Computed values

With DFT (PBEsol), we obtain for FeTi2Si2 in P4/mbm a unit-cell volume of 135.3 Å³, a number of atoms in the cell of 10 and a volume per atom of 13.53 Å³.

With DFT (PBE), we obtain for cristobalite SiO2 in P41212, #92 a unit-cell volume (12 atoms) of 184.3 Å³ and a volume per atom of 15.36 Å³.

With r2SCAN+SOC, we obtain for Mg3S2Se in R3m, #160 a unit-cell volume (hexagonal axes) of 429.2 Å³, a number of formula units Z of 3 and a volume per atom of 23.85 Å³.

Calculations on Cu2InGaSe4 in I-4 with DFT-LDA yield a unit-cell volume of 353.9 Å³, a number of formula units Z of 2 and a volume per atom of 22.12 Å³.